{"compound": "Pt3SrZn2", "space_group": "P6/mmm", "method": "optB88-vdW", "volume of the conventional unit cell [Å³]": 112.2, "number of atoms in the cell": 6, "volume per atom [Å³]": 18.70}
{"compound": "C2N2NiSSe", "space_group": "Cm", "method": "r2SCAN+rVV10", "unit cell volume (14 atoms) [Å³]": 230.5, "volume per atom [Å³]": 16.47}
{"compound": "CdO3Zn2", "space_group": "Cmc21", "method": "PBE", "unit cell volume [Å³]": 327.7, "number of formula units Z": 4}
{"compound": "S5TeW3", "space_group": "P321", "method": "r2SCAN+rVV10", "unit cell volume [Å³]": 354.1, "number of atoms in the cell": 18, "volume per atom [Å³]": 19.67}
{"compound": "Tl3ScPu2Te6", "space_group": "C2/m", "method": "r2SCAN+rVV10", "volume of the conventional unit cell [Å³]": 817.0, "number of formula units Z": 2, "volume per atom [Å³]": 34.04}
{"compound": "OSn2Ti6", "space_group": "P-3m1", "method": "PBEsol", "cell volume V [Å³]": 140.8, "number of atoms in the cell": 9}
{"compound": "SrBrO2(ClO2)", "space_group": "Cm", "method": "r2SCAN", "unit-cell volume (14 atoms) [Å³]": 237.7}
{"compound": "tetragonal LaO4V", "space_group": "I41/amd", "method": "LDA", "unit cell volume [Å³]": 347.3, "number of formula units Z": 4}
{"compound": "Pt2AgZn", "space_group": "Pmmm", "method": "HSEsol+SOC", "unit-cell volume (4 atoms) [Å³]": 59.30}
{"compound": "SrRu2O4", "space_group": "I41", "method": "r2SCAN", "unit cell volume [Å³]": 374.1, "number of atoms in the cell": 28}
{"compound": "Cd2S2TeZn", "space_group": "I-4m2", "method": "HSE06", "cell volume (Z = 2) [Å³]": 316.5}
{"compound": "rock-salt CNb", "method": "r2SCAN", "cell volume V (Z = 4) [Å³]": 90.01, "volume per atom [Å³]": 11.25}